Task: estimate the DFT (r2SCAN) result for Si4 Sr3 (Immm).
Answer: Si 3p orbital occupancy per atom 3.4 and centroid of the occupied Si 3p PDOS (E_F = 0) -3.22 eV

Task: estimate the DFT (r2SCAN) result for O2 Pu1 Te1 Y1 (I4mm).
Answer: nearest-neighbour Y–O distance 2.25 Å, nearest-neighbour Pu–O distance 2.32 Å and nearest-neighbour Pu–Te distance 3.45 Å